Calculated properties

r²SCAN+rVV10 predicts that Sn6Sb2AsTe3 (C2/m) has a ρλ figure of merit along the worst transport axis of 15.8 ×10⁻¹⁶ Ω m². DFT (r2SCAN) gives RbCdIn6 (P4/mmm) a ρλ figure of merit along the worst transport axis of 58.3 ×10⁻¹⁶ Ω m². DFT (r2SCAN) predicts that MoNiP (P-62m) has a ρλ figure of merit along the worst transport axis of 17.6 ×10⁻¹⁶ Ω m². DFT (r2SCAN) gives MgIr2Ga (P4/mmm) a ρλ figure of merit along the worst transport axis of 11.0 ×10⁻¹⁶ Ω m².